Calculated properties

r2SCAN+rVV10 run on VAg6In [P4/mmm] (remark: not the ground state) finished: cell volume (8 atoms) = 139.3 Å³